First-principles data

Task: estimate the r²SCAN result for Sr₅Rh₂Pd₂Ge₄H₅F (space group I-4m2, no. 119).
Answer: volume 18.2 Å³ per atom

Task: estimate the r²SCAN result for Ni2ZrAl (space group Fm-3m).
Answer: bulk modulus 164 GPa